Calculated properties

HSE06 predicts that rhombohedral C5Sn3 in R3m, rhombohedral has a calculated band gap of 0.0 eV. LDA gives orthorhombic ordered Zr0.5Ti0.5TaV2Ge2 in Pmm2, orthorhombic ((2+2) SL) a calculated band gap of 0.0 eV. r2SCAN+rVV10 predicts that Tl2ErYSe4 in P2/m (remark: 4f levels left out) has a calculated band gap of 1.4 eV. HSE12s gives rhombohedral GeSe2 (germanium diselenide) in R-3m, rhombohedral a calculated band gap of 0.0 eV. In the lab, GeSe2 (amorphous) shows an optical gap of 2.2 eV (optical absorption). WC gives the (11-20) surface of Ba2PdGe in R3m (9.0 Å film) a calculated band gap of 0.0 eV. HSE06 gives monoclinic NiPd5As4 in C2/m, monoclinic a calculated band gap of 0.0 eV. LDA predicts that rhombohedral HfSn2Se6 in R-3, rhombohedral (under biaxial strain of +2% in the (0001) plane) has a calculated band gap of 0.0 eV. HSE06 predicts that rhombohedral K8H3Cl4F in R-3m, rhombohedral has a calculated band gap of 5.2 eV. HSE06 predicts that orthorhombic H2SeO3 in P2_12_12_1, orthorhombic has a calculated band gap of 6.0 eV. HSE06 gives rhombohedral Ca2HoSbO6 in R3, rhombohedral (remark: 4f levels left out) a calculated band gap of 5.6 eV. HSE06 predicts that orthorhombic ScCrO2Br2 in Pmm2, orthorhombic has a calculated band gap of 3.0 eV. HSE06 predicts that cubic stannic oxide in Pa-3, cubic has a calculated band gap of 2.7 eV. As measured, SnO2 (rutile, P42/mnm) has a band gap of 3.6 eV (direct, low temperature).